When trigonal Sc2MnCo2Sn [No. 164] is calculated with MACE-MPA-0 (machine-learned potential), the unit-cell volume (Z = 1) is 93.50 Å³.